Simulation summary

compound  space group  functional  magnetic moment [μB per atom]
Au5Sn2  #15  r2SCAN  0.00